Computed values

Compound & Space group & System & Method & Result \\
\hline
Ru5Cu & P-6m2 & - & PBEsol & calculated energy band gap 0.00 eV \\
EuGaGe & P63/mmc & - & r2SCAN & net spin moment 0.00 Bohr magnetons per atom \\
Mg6Zn5In & P2/m & - & r2SCAN & first-neighbor distance r(Mg–Zn) 2.80 angstrom; first-neighbor distance r(Mg–In) 2.96 angstrom \\
Pu2ClF6 & Immm, orthorhombic & - & r²SCAN+U & reflectivity at 450 nm 8 %; reflectivity at 550 nm 9 %; reflectivity at 633 nm 9 %; reflectivity at 650 nm 9 % \\
Cu2SiSe3 & Cc, monoclinic & temperature: 600, bands: hse06, carriers: holes, doping: 19 & r²SCAN's bands fitted to HSE06's (with spin-orbit coupling) & energy gap Eg of the band structure used, at the HSE06+SOC level 1.41 eV \\
ZnGaAlGeN4 & Pc, monoclinic & - & HSE06 & calculated minimum direct band gap 3.87 eV; crystal density 5.43 g cm⁻³; energy relative to competing phases -2 meV per atom \\
CaMn2PN & Cmcm, orthorhombic & - & r2SCAN & square root of the a-axis mean-square displacement of Ca at 298 K 0.080 angstrom; Ca rms displacement from equilibrium along b, ⟨u_b²⟩^(1/2), at 298 K 0.081 angstrom; √⟨u_c²⟩ of Ca at 298 K 0.078 angstrom; square root of the a-axis mean-square displacement of Mn at 298 K 0.077 angstrom; Mn rms displacement from equilibrium along b, ⟨u_b²⟩^(1/2), at 298 K 0.068 angstrom; √⟨u_c²⟩ of Mn at 298 K 0.070 angstrom \\
La2Ta2O7F2 & C2/m, monoclinic & electrons as charge carriers & r²SCAN+SOC & Seebeck coefficient α for a doping density of 1e+18/cm³ at 300 K -675 uV/K; Seebeck coefficient α for a doping density of 1e+19/cm³ at 300 K -477 uV/K; Seebeck coefficient α for a doping density of 1e+20/cm³ at 300 K -286 uV/K; Seebeck coefficient α for a doping density of 1e+21/cm³ at 300 K -113 uV/K \\
SrCa3Cu2O6 & Cm & - & r2SCAN & first-neighbor distance r(Cu–O) 1.91 angstrom; first-neighbor distance r(Ca–O) 2.34 angstrom; first-neighbor distance r(Sr–O) 2.40 angstrom \\
ZnVO(AsO4) & Pnma & - & r2SCAN & formation energy from the elements -1.86 eV atom⁻¹ \\
Pd3Cu2Au3 & Immm & - & r2SCAN & electronic density of states N(EF) with SO coupling 0.28 per eV per atom \\
SrNiIrSn2 & I-4m2 & - & r2SCAN & density of states at the Fermi level 0.55 per eV per atom \\
Ru7CuAl6 & P4/mmm, tetragonal & - & PBEsol & bulk modulus B0 223 GPa \\
Pd12AlSb3 & P4/mmm, tetragonal & - & r2SCAN & Sb 5p electron count per atom (filled states) 3.0; occupied Sb 5p band center relative to the Fermi level -5.12 eV \\
InGa3O6 & Cm & at 600 K & r2SCAN & median heat-carrier speed in the least thermally conductive direction 1.6 km/s; median lifetime of heat-carrying phonons along the direction of lowest thermal conductivity 2.1 ps \\
Sr2Pd3ZnGe4 & P-4m2, tetragonal & under uniaxial strain of +0.5% in the [001] direction & r2SCAN & mean transverse strain ε_trans -0.192 % \\